DFT results

[PET-OMat-S (machine-learned potential)] CdHfN2 (I41/amd): volume = 12.9 Å³/atom
[r²SCAN] YIn(BO3)2 (No. 148), T = 600 K: lattice thermal conductivity = 5.1 W/(m K), isotopically pure lattice thermal conductivity = 5.2 W/(m K), lattice thermal conductivity in 100 nm grains = 4.0 W/(m K), lattice thermal diffusivity = 1.6 mm²/s, isochoric heat capacity = 3.16 MJ/(m³ K), heat capacity weighted anharmonic linewidth percent of frequency = 3.1
[OFR2] Ag9Ga2Sn (No. 123), neutral Ga vacancy (V_Ga), 24 atoms/cell (remark: doubtful): density of states within about 0.4 eV of the Fermi level = 0.331 states/eV per atom
[r2SCAN+rVV10] Rb2YUS4 (No. 10): electrons per atom (filled shells, S 3p) = 4.8, band centre from the Fermi level (filled shells, S 3p) = -3.88 eV
[HSE] aluminium tantalate (AlTaO4) (No. 12): theoretical least direct gap = 6.12 eV
[r2SCAN and r2SCAN+rVV10] rock-salt rubidium iodide (No. 225): static dielectric constant = 4.6; vs observed: static permittivity 4.9
[HISS] LaGdGa2Al6 (No. 38): theoretical band gap = 0.00 eV
[r2SCAN with HSE06 band edges] SrGe2P2 (No. 105), C on the P site (C_P): transition level above valence band (0/-1) = 0.01 eV, transition level below conduction band (0/-1) = 1.11 eV
[r2SCAN+rVV10] rhombohedral RbLuSe2(0001) on a rhombohedral chromium germanium telluride (0001) substrate: shortest distance across = 3.72 Å
[r2SCAN+rVV10] HgPuI2 (R3m): site moments (Pu) = 5.38 μB
[r²SCAN] Cu21OTe16 (No. 6): volume = 20.9 Å³/atom
[r²SCAN] VBO4 (No. 20): volume = 13.7 Å³/atom
[r²SCAN] CrB-type YGe: superconducting temperature at other mu star (0.10) = 0.14 K, superconducting temperature at other mu star (0.16) = 0.00 K
[HSE06 with spin–orbit coupling] InxGa1−xAs (x = 0.3125)/InxAl1−xP (x = 0.25) heterostructure (substrate: In0.25Ga0.75As(001)): electron barrier from the first layer into the second = 0.314 eV, hole barrier from the first layer into the second = 0.717 eV, theoretical first layer's gap = 0.809 eV, theoretical second layer's gap = 1.84 eV
[r²SCAN] SrNb5O13 (No. 57): magnetisation = 0.046 T, spin polarisation at Fermi level = 63 %
[r²SCAN] Ti4IrN2 (No. 63): states at the Fermi level per eV per atom of its element (Ti 3d) = 0.53, states at the Fermi level per eV per atom of its element (Ir 5d) = 0.30, states at the Fermi level per eV per atom of its element (N 2p) = 0.051
[r²SCAN] Y2PdAg (No. 11): electrons per atom (filled shells, Y 4d) = 2.0, band centre from the Fermi level (filled shells, Y 4d) = -1.97 eV, electrons per atom (filled shells, Pd 4d) = 9.3, band centre from the Fermi level (filled shells, Pd 4d) = -3.34 eV, electrons per atom (filled shells, Ag 4d) = 9.7, band centre from the Fermi level (filled shells, Ag 4d) = -5.60 eV
[r²SCAN] Hf3Fe2Ir (No. 123): field gradient Vzz (Fe) = 1.42 ×10²¹ V/m², field gradient's asymmetry (Fe) = 0.00
[Stillinger-Weber (force field)] HgZnS2 (Cm): lowest optical phonon at the zone centre (negative if imaginary) = 57.71 cm⁻¹
[r²SCAN] Cu2MnGeTe2S2 (C2): energy above hull = 69 meV/atom, cohesive energy = 3.55 eV/atom, density = 5.16 g/cm³, formation energy with spin-orbit coupling = -0.378 eV/atom
[r²SCAN] Sc4GaSnO (No. 63): field gradient Vzz (Ga) = -2.59 ×10²¹ V/m², field gradient's asymmetry (Ga) = 0.11, quadrupole coupling size (Ga) = 10.7 MHz, highest NQR line (Ga) = 5.36 MHz, field gradient Vzz (Sn) = -3.53 ×10²¹ V/m², field gradient's asymmetry (Sn) = 0.05
[r²SCAN] L12 Fe3Ge, Te in dilute solid solution (remark: it replaces Ge): heat of solution at saturation = 1.55 eV, change of volume = 10.3 Å³ per solute atom
[r²SCAN] SiO2 (C2/m): hole mass (along b) = 23 m_e, hole mass (at 4° from c) = 37 m_e, hole mass (at 4° from the normal to the bc plane) = 41 m_e
[GGA-PBEsol] Hf4V3MoGa4 (I-42m): formation energy = -0.39 eV/atom
[r²SCAN] MnNiAs4 (No. 10): mean spins with what they induce (Mn) = 2.69 μB
[r²SCAN] Ca2RuO4 (Pbca), (100) surface, ending in O over O and Ca2Ru: outer atoms move out from slab middle (O) = -0.04 Å
[GGA-PBEsol] Tl3BiSe4 (No. 139): lowest optical phonon at the zone centre (negative if imaginary) = 30.73 cm⁻¹
[r2SCAN+rVV10] Y5PdTe4 (No. 87): states at the Fermi level per eV per atom of its element (Y 4d) = 0.92, states at the Fermi level per eV per atom of its element (Pd 4d) = 0.11, states at the Fermi level per eV per atom of its element (Te 5s) = 0.007, states at the Fermi level per eV per atom of its element (Te 5p) = 0.087
[r2SCAN+rVV10] C2H5CuINS (No. 159): field gradient Vzz (I) = 26.6 ×10²¹ V/m², field gradient's asymmetry (I) = 0.57, quadrupole coupling size (I) = 442 MHz, highest NQR line (I) = 126 MHz
[r2SCAN+rVV10] Ba2MnTe3 (No. 62), Sb on the Te site (Sb_Te) (site 3 of 3), substitution level 1/24 (remark: not the ground state): net spin moment of the cell = 39 μB, largest spin moment on one atom = 4.476 μB
[r2SCAN+rVV10] Y4SiTe3 (No. 65): elastic constant (C44) = 27.6 GPa, elastic constant (C55) = 70.4 GPa, elastic constant (C66) = 26.9 GPa
[r²SCAN] ZrNb3C4 (No. 166): resistivity times mean free path along worst axis = 11.7 ×10⁻¹⁶ Ω m²